Q: What does r2SCAN meta-GGA give for Ba2CuIO6 [I4/mmm]?
A: The minimum iodine–oxygen bond distance d_min is 1.94 angstrom, the minimum copper–oxygen bond distance d_min is 2.13 angstrom and the minimum barium–oxygen bond distance d_min is 2.90 angstrom.

Task: estimate the r2SCAN meta-GGA result for Co₃Pt [Pmmn].
Answer: nearest-neighbour spacing d(Co–Co) 2.47 angstrom and minimum cobalt–platinum bond distance d_min 2.57 angstrom

Q: What does r2SCAN meta-GGA give for Fe₈N₃ [C2]?
A: The minimum iron–nitrogen bond distance d_min is 1.90 angstrom.

Q: What does r2SCAN meta-GGA give for Hg2PdF8 [C2/m]?
A: The minimum palladium–fluorine bond distance d_min is 1.91 angstrom and the minimum mercury–fluorine bond distance d_min is 2.23 angstrom.

Task: estimate the r2SCAN meta-GGA result for Li₂CoIn₈ [P4/mmm].
Answer: minimum cobalt–indium bond distance d_min 2.68 angstrom, nearest-neighbour spacing d(In–In) 2.96 angstrom and minimum lithium–indium bond distance d_min 3.08 angstrom

Q: What does r2SCAN meta-GGA give for Co₅IrAl₆ [Cmmm]?
A: The minimum cobalt–aluminum bond distance d_min is 2.44 angstrom and the minimum iridium–aluminum bond distance d_min is 2.52 angstrom.

Task: estimate the r2SCAN meta-GGA result for Pt₅Sn [C2/m].
Answer: nearest-neighbour spacing d(Pt–Pt) 2.79 angstrom and minimum platinum–tin bond distance d_min 2.79 angstrom

Task: estimate the r2SCAN meta-GGA result for Y₂Ti₂O₇ [Cmc2₁].
Answer: minimum titanium–oxygen bond distance d_min 1.74 angstrom and minimum yttrium–oxygen bond distance d_min 2.25 angstrom

Task: estimate the r²SCAN+rVV10 result for Dy₅Sb₃ [P6₃/mcm].
Answer: minimum dysprosium–antimony bond distance d_min 3.03 angstrom and nearest-neighbour spacing d(Dy–Dy) 3.12 angstrom

Q: What does r2SCAN meta-GGA give for NbVMo₆ [P4/mmm]?
A: The nearest-neighbour spacing d(Mo–Mo) is 2.71 angstrom, the minimum vanadium–molybdenum bond distance d_min is 2.71 angstrom and the minimum niobium–molybdenum bond distance d_min is 2.74 angstrom.

Task: estimate the r2SCAN meta-GGA result for PrPd₃S₄ [Pm3̄n].
Answer: minimum palladium–sulfur bond distance d_min 2.39 angstrom and minimum praseodymium–sulfur bond distance d_min 2.92 angstrom

Task: estimate the r²SCAN+rVV10 result for PbBi2Te2Se2 [R-3m].
Answer: minimum bismuth–tellurium bond distance d_min 3.04 angstrom and minimum lead–selenium bond distance d_min 3.06 angstrom